DFT results

At the r2SCAN meta-GGA level, cubic Ba$_{2}$MoWO$_{6}$ (Fm-3m, No. 225) shows a cell volume of 541.9 Å³ and a number of atoms in the cell of 40.

At the r2SCAN meta-GGA level, tetragonal MgTl$_{2}$SiTe$_{4}$ (I-42m, No. 121) shows a cell volume (16 atoms) of 519.2 Å³.

According to PET-OMAD-S (machine-learned potential), orthorhombic Ga$_{2}$AlP$_{3}$ (Imm2, No. 44) has a cell volume (Z = 2) of 242.8 Å³.

According to r2SCAN+rVV10, orthorhombic YB$_{3}$O$_{6}$ (Pca2$_{1}$, No. 29) has a cell volume of 334.8 Å³ and a number of atoms in the cell of 40.

According to PBE+D3, orthorhombic As (Cmce, No. 64) has a cell volume of 187.2 Å³, a number of atoms in the cell of 8 and a volume per atom of 23.40 Å³.

At the SevenNet-l3i5 (machine-learned potential) level, orthorhombic Pt$_{2}$GeSn (Pmmn, No. 59) shows a cell volume of 154.5 Å³ and a number of atoms in the cell of 8.

According to r2SCAN meta-GGA, YIr2Ga2 (I4/mmm) has a cell volume (Z = 2) of 177.2 Å³.

At the r2SCAN meta-GGA level, monoclinic InBaF5 (P21/c) shows a cell volume (Z = 8) of 908.9 Å³.

According to r2SCAN meta-GGA, RhAuCuZn (Pmmm) has a cell volume of 55.79 Å³ and a number of formula units Z of 1.

According to r2SCAN meta-GGA, hexagonal MnCoGe$_{2}$ (P6/mmm, No. 191) has a cell volume (12 atoms) of 171.5 Å³ and a volume per atom of 14.29 Å³.

According to r2SCAN meta-GGA, trigonal Hf$_{4}$N (P-3m1, No. 164) has a cell volume of 91.10 Å³ and a number of atoms in the cell of 5.

At the SevenNet-0 (machine-learned potential) level, hexagonal Li$_{2}$NbVS$_{4}$ (P-6m2, No. 187) shows a cell volume of 122.4 Å³ and a number of atoms in the cell of 8.